crystal & space group & functional & remark & magnetic moment [μB per formula unit] \\
\hline
monoclinic Ag₇V₈O₂₄ & #3 & DFT-r2SCAN & the magnetic order is undecided & 0.99 \\
rhombohedral La₂TeI₂ & #166 & DFT-r2SCAN & - & 0.00 \\
monoclinic Na₂S₄O₆·2H₂O & #5 & r²SCAN+rVV10 & - & 0.00 \\
cubic MoZn₇ & #225 & DFT-PBEsol & - & 0.00 \\
tetragonal IrBe₂ & #139 & DFT-PBEsol & - & 0.00 \\
orthorhombic LuB₂C & #55 & r²SCAN+rVV10 & - & 0.00 \\
trigonal SrNpVO₆ & #149 & DFT-r2SCAN & - & 2.00 \\
rhombohedral Fe₃CoGe₄ & #146 & DFT-r2SCAN & - & 0.00 \\
tetragonal RbKIn₂Se₄ & #124 & r²SCAN+rVV10 & - & 0.00 \\
Sr3MnTiO7 & I4mm & r²SCAN+U & - & 0.00 \\
BiMnCrTe4 & R3m & r²SCAN+rVV10 & - & 8.00 \\
tetragonal IrCoAl₂ & #123 & DFT-HSE06 & - & 0.42 \\
monoclinic Mg₂(OH)₃Br & #11 & DFT-PBE & - & 0.00 \\
tetragonal GdIr₄Ge₂ & #136 & PBE+U & another spin order may be lower & 6.99 \\
orthorhombic BaFe₂As₄ & #70 & DFT-PBE & - & 0.00 \\
monoclinic Cs₃Ba(PO₄)₂ & #12 & DFT-r2SCAN & - & 1.00 \\
CsLuI2Cl2 & C2/c & r²SCAN+rVV10 & - & 0.00 \\
tetragonal Co₄AuGa₅ & #123 & DFT-r2SCAN & other calculations of this phase find no net moment & 2.09 \\
ZnCo4Fe3O8 & Pmm2 & DFT-r2SCAN & - & 0.00 \\
orthorhombic V₂B₃ & #63 & DFT-r2SCAN & - & 0.00 \\
triclinic Cs₂C₇N₁₀ & #1 & r²SCAN+rVV10 & - & 0.00 \\
stannite CuZn₂GaSe₄ & #121 & HSE06+D3 & - & 0.00 \\
orthorhombic NaSr₂I₅ & #55 & HSE06+D3 & - & 0.00 \\
ErTa & P-6m2 & DFT-PBEsol & another spin order may be lower & 2.61 \\
cubic HfNbCr₄ & #216 & DFT-r2SCAN & - & 0.00 \\
Lu3Bi2O5Cl5 & P21/m & PBE0 & - & 0.00 \\
trigonal LiEu₂CuSb₂ & #164 & DFT-r2SCAN & - & 14.00 \\
rhombohedral AgScS₂ & #166 & DFT-r2SCAN & - & 0.00 \\
monoclinic CrNbI₆ & #8 & r²SCAN+U+rVV10 & - & 0.00 \\
Nb2VO6 & P42/mnm & DFT-r2SCAN & - & 0.00 \\
tetragonal Tl₂PtI₄ & #123 & DFT-r2SCAN & - & 0.00 \\
orthorhombic Zr₂Co₂Ga₃Al₇ & #25 & DFT-r2SCAN & - & 0.00 \\